Simulation summary

Crystal  Space group  Method  Remark  Result
NaBeSb  P-6m2  DFT (PBEsol)  -  unit cell volume 69.88 Å³; number of atoms in the cell 3; volume per atom 23.29 Å³
triclinic SrAuF₆ (strontium gold fluoride)  P1̄, No. 2  r2SCAN meta-GGA  -  unit cell volume 106.1 Å³; number of atoms in the cell 8
monoclinic Cu₄Au₃Ga₂ intermetallic  C2/m, No. 12  r2SCAN meta-GGA  -  unit cell volume 260.3 Å³; number of formula units Z 2
cubic AlNbO₄ (aluminum niobium oxide)  F4̄3m, No. 216  r2SCAN meta-GGA  -  unit cell volume 566.3 Å³; number of atoms in the cell 24; volume per atom 23.60 Å³
PtAuPb2  P-3m1  SCAN+rVV10  -  unit cell volume 92.55 Å³; number of formula units Z 1; volume per atom 23.14 Å³
trigonal CdHg₅Te₆ (cadmium mercury telluride)  P31m, No. 157  SevenNet-l3i5 (machine-learned potential)  -  unit cell volume (12 atoms) 443.4 Å³
MoSi2-type Au₂Al  I4/mmm, No. 139  PET-OMAD-S (machine-learned potential)  -  unit cell volume 96.57 Å³; number of formula units Z 2
PtAl  P4/mmm  SevenNet-l3i5 (machine-learned potential)  -  unit cell volume 29.49 Å³; number of atoms in the cell 2
rhombohedral Ag₅IO₆  R3̄c, No. 167  BEEF-vdW  -  unit cell volume (hexagonal axes) 1053 Å³; number of formula units Z 6
tetragonal ScTaIr₂Sb₂ (scandium tantalum iridium antimonide)  I4̄2d, No. 122  r2SCAN meta-GGA  -  unit cell volume 487.2 Å³; number of formula units Z 4
HfTi2GeO8  Cmm2  r2SCAN+D3(BJ)  -  unit cell volume 254.3 Å³; number of formula units Z 2
trigonal NiIrCo intermetallic  P3m1, No. 156  DFT (PBEsol)  doubtful  unit cell volume (3 atoms) 35.81 Å³
triclinic Al₄SiO₈  P1̄, No. 2  r2SCAN+rVV10  -  unit cell volume 836.2 Å³; number of formula units Z 6
monoclinic Li₂Ca₂GaAlN₄  P2₁, No. 4  r2SCAN+rVV10  -  unit cell volume (20 atoms) 229.0 Å³
monoclinic Rb₅OsO₆ (rubidium osmium oxide)  C2/m, No. 12  r2SCAN meta-GGA  -  unit cell volume 454.3 Å³; number of atoms in the cell 24
tetragonal LaZr₂N₃ (lanthanum zirconium nitride)  I4/mmm, No. 139  r2SCAN meta-GGA  -  unit cell volume 170.0 Å³; number of formula units Z 2; volume per atom 14.17 Å³
orthorhombic La₄BiSe₂S  Fmmm, No. 69  r2SCAN meta-GGA  -  unit cell volume 1914 Å³; number of atoms in the cell 64
monoclinic Cu₂ZnIn₂S₅ (copper zinc indium sulfide)  Cm, No. 8  r2SCAN+rVV10  -  unit cell volume (Z = 2) 412.6 Å³
monoclinic Zn₃PI₃  Pm, No. 6  DFT (PBEsol)  -  unit cell volume 202.5 Å³; number of formula units Z 1; volume per atom 28.93 Å³
tetragonal V₈N (vanadium nitride)  P4₂/mnm, No. 136  PET-OMat-S (machine-learned potential)  -  unit cell volume (18 atoms) 226.7 Å³; volume per atom 12.59 Å³
SrMgO2  I41/amd  rigid-ion Morse (force field)  -  unit cell volume 217.1 Å³; number of atoms in the cell 16; volume per atom 13.57 Å³
Gd3Ru  Pnma  r2SCAN meta-GGA  -  unit cell volume 437.9 Å³; number of formula units Z 4
monoclinic W₂CuP₃ (tungsten copper phosphide)  C2/m, No. 12  r2SCAN meta-GGA  -  unit cell volume (Z = 4) 345.8 Å³; volume per atom 14.41 Å³
Ba2Pd4PtSb3  P-4m2  r2SCAN meta-GGA  -  unit cell volume 235.5 Å³; number of atoms in the cell 10